DFT results

Within r2SCAN, amorphous Co56P21Zr12B11 (remark: a learned potential made the glass) is found to have a vibrational entropy at 300 K of 3.09 k_B per atom and a zero-point energy of 48.0 meV/atom.
amorphous SnO₂–ZnO–SiO₂ (66 mol% SnO₂, 29 mol% ZnO, 5 mol% SiO₂) was studied in r2SCAN+rVV10 (remark: a learned potential made the glass), where its vibrational entropy at 300 K equals 2.43 k_B per atom and its zero-point energy equals 68.2 meV/atom.
amorphous Si68C22O10 at 2.239 g/cm³ was studied in r2SCAN+rVV10 (remark: a learned potential made the glass), where its vibrational entropy at 300 K equals 1.94 k_B per atom and its zero-point energy equals 78.5 meV/atom.
amorphous SiO₂–MgO (56 mol% SiO₂, 44 mol% MgO) was studied in r2SCAN+rVV10 (remark: a learned potential made the glass), where its vibrational entropy at 300 K equals 1.79 k_B per atom and its zero-point energy equals 93.1 meV/atom.
Within r2SCAN+rVV10, amorphous ZnO–Al₂O₃–SnO₂ (81.3 mol% ZnO, 9.9 mol% Al₂O₃, 8.8 mol% SnO₂) (remark: a learned potential made the glass) is found to have a vibrational entropy at 300 K of 2.59 k_B per atom and a zero-point energy of 65.2 meV/atom.
Within r2SCAN+rVV10, amorphous In₂O₃-SnO₂-Ga₂O₃ (molar ratio 39.6:50.7:9.7) (remark: a learned potential made the glass) is found to have a vibrational entropy at 300 K of 2.55 k_B per atom and a zero-point energy of 64.7 meV/atom.
Within r2SCAN, amorphous Ni₄₈B₂₉P₂₃ (remark: a learned potential made the glass) is found to have a vibrational entropy at 300 K of 2.71 k_B per atom and a zero-point energy of 59.1 meV/atom.
Within r2SCAN+rVV10, amorphous La71Ti15Y14 oxide (remark: a learned potential made the glass) is found to have a vibrational entropy at 300 K of 2.97 k_B per atom and a zero-point energy of 53.7 meV/atom.
Within r2SCAN+rVV10, amorphous Se₈₃In₁₇ (remark: a learned potential made the glass) is found to have a vibrational entropy at 300 K of 5.28 k_B per atom and a zero-point energy of 23.6 meV/atom.
amorphous B₂O₃–SiO₂ (42.9 mol% B₂O₃, 57.1 mol% SiO₂) was studied in r2SCAN+rVV10 (remark: a learned potential made the glass), where its vibrational entropy at 300 K equals 1.67 k_B per atom and its zero-point energy equals 119 meV/atom.
amorphous Al₂O₃-La₂O₃-SiO₂ (molar ratio 73.3:17.1:9.5) was studied in r2SCAN+rVV10 (remark: a learned potential made the glass), where its vibrational entropy at 300 K equals 1.88 k_B per atom and its zero-point energy equals 85.0 meV/atom.
amorphous Co40B34Fe26 was studied in r2SCAN (remark: a learned potential made the glass), where its vibrational entropy at 300 K equals 2.61 k_B per atom and its zero-point energy equals 58.4 meV/atom.
Within r2SCAN+rVV10, amorphous HfO₂–ZrO₂–Y₂O₃ (47.8 mol% HfO₂, 43.5 mol% ZrO₂, 8.7 mol% Y₂O₃) (remark: a learned potential made the glass) is found to have a vibrational entropy at 300 K of 2.38 k_B per atom and a zero-point energy of 66.6 meV/atom.
amorphous Si76Ca24 oxynitride with 52% N was studied in r2SCAN+rVV10 (remark: a learned potential made the glass), where its vibrational entropy at 300 K equals 1.64 k_B per atom and its zero-point energy equals 98.6 meV/atom.
amorphous In₂O₃–Al₂O₃–WO₃–ZnO (44.6 mol% In₂O₃, 20.7 mol% Al₂O₃, 19.8 mol% WO₃, 14.9 mol% ZnO) was studied in r2SCAN+rVV10 (remark: a learned potential made the glass), where its vibrational entropy at 300 K equals 2.45 k_B per atom and its zero-point energy equals 69.8 meV/atom.
Within r2SCAN+rVV10, amorphous Ga₂O₃–SiO₂ (53.8 mol% Ga₂O₃, 46.2 mol% SiO₂) (remark: a learned potential made the glass) is found to have a vibrational entropy at 300 K of 2.12 k_B per atom and a zero-point energy of 82.4 meV/atom.